First-principles data

La₂Ag₂O₂TeSe (space group P4mm, No. 99), Se vacancy, at the defect's most favorable μ limit
functional: r2SCAN with HSE06 band edges
E_f(q = +2, E_F = E_VBM): 1.13 eV
E_f(q = +1, E_F = E_VBM): 1.40 eV
E_f(q = 0, E_F = E_VBM): 1.73 eV
E_f(q = -1, E_F = E_VBM): 3.68 eV
E_f(q = -2, E_F = E_VBM): 5.77 eV

Sr3(AsO4)2 (space group R-3m)
functional: r²SCAN
electron effective mass m_n* (density of states): 0.43 m₀
effective DOS N_c (T = 300 K): 7e+18 cm⁻³
energy distance from the lowest conduction band to the next: 1.10 eV
hole effective mass: 3.5 m₀
hole DOS effective mass: 6.1 m₀
effective density of states in the valence band at 300 K: 3.8e+20 cm⁻³